Computed values

| crystal | symmetry | system | theory | adsorption energy of COOH calculated with the r²SCAN functional [eV] | adsorption energy of HCOO calculated with the r²SCAN functional [eV] | ΔEad(COOH) − ΔEad(HCOO) from DFT with r²SCAN [eV] |
|---|---|---|---|---|---|---|
| orthorhombic FeCu2S3 (100) surface | Pnma | slab: large | r²SCAN | -0.75 | 0.16 | -0.9 |